DFT results

With DFT-r2SCAN, we obtain for Cu2CaF6 (space group C2/m, No. 12) an elastic constant (C46) of 9.2 GPa.
With DFT-r2SCAN, we obtain for AlCu4Ti (space group Cmmm, No. 65) an elastic constant (C44) of 101 GPa, an elastic constant (C55) of 14.7 GPa and an elastic constant (C66) of 101 GPa.